Within r2SCANh, magnesium thioaluminate in #7 is found to have a formation energy of -1.4 eV/atom.
The (100) facet of Rh3P2 in #115 (terminated by a half layer of RhP, with Rh2P beneath) was studied in r2SCAN, where its outer atoms move out from slab middle (Rh) equals -0.21 Å and its outer atoms move out from slab middle (P) equals -0.21 Å.
TiFeGe in P-62m was studied in r2SCAN, where its net magnetic moment equals 0.0 μB/atom.
Within HSE06, O on As's site in zinc-blende GaAs in F-43m (remark: the host may rearrange around O_As(-1); shallow levels aren't counted) is found to have a lowest stable charge of -1 e.
RbRa4F10 in #139 was studied in r2SCAN, where its formation energy equals -3.6 eV/atom.
Within r2SCAN+U, Na4MnSbO6 in #1 is found to have an electrons per atom (filled shells, O 2p) of 5.2 and a band centre from the valence band top (filled shells, O 2p) of -3.02 eV.
Sc6MgHf in #123 was studied in r2SCAN, where its net magnetic moment equals 0.2 μB/atom.
Within r2SCAN, a neutral vacancy on the N sublattice (next to 3 Nb and 3 Zr) in HfZrNbN3 in #187 (supercell of 48 atoms) is found to have a density of states within about 0.4 eV of the Fermi level of 0.286 states/eV per atom.
C8H8BiCl3N4 in #2 was studied in HSE06, where its calculated band gap equals 3.7 eV.
NiAs2O4 in #135 (temp. 300 K) was studied in r2SCAN+U, where its frequency below which heat is carried (50%) equals 50 cm-1 and its frequency below which heat is carried (90%) equals 203 cm-1.
HfTaMo2O8 in C2/m was studied in PBEsol+DMFT, where its largest lasting moment of a d shell in the paramagnet equals 2.235 μB and its largest instantaneous moment of a d shell equals 2.532 μB.
Y2HfRh5Ga2 in #127 was studied in r2SCAN, where its nearest neighbours (Rh–Ga) equals 2.47 Å, its nearest neighbours (Hf–Rh) equals 2.78 Å and its nearest neighbours (Y–Ga) equals 2.83 Å.